BaAl2SnS6 [C2/c] | r2SCAN+rVV10 | electric field gradient (EFG) Vzz at barium nuclei 7.49 ×10²¹ V/m² | ηQ(Ba) 0.02 | absolute value of the nuclear quadrupole coupling constant of barium 42.8 MHz | highest Ba NQR frequency 21.4 MHz | electric field gradient (EFG) Vzz at aluminum nuclei 0.58 ×10²¹ V/m² | ηQ(Al) 0.61
YB [Pnma] | r2SCAN meta-GGA | fractional change in magnetic moment per fractional change in volume -0.24 | bulk modulus 83.5 GPa
LuPaO4 [P4/mmm] | r2SCAN meta-GGA | VB1–VB2 splitting 1.01 eV
PdHfF6 [R-3] | r2SCAN meta-GGA | Pugh's ratio B/G 0.77 | longitudinal sound velocity vL 2.56 km/s | sound velocity vT (shear mode) 1.76 km/s | average sound speed v_avg 1.92 km/s | TD 231 K | glass limit of κ_lat 0.55 W m-1 K-1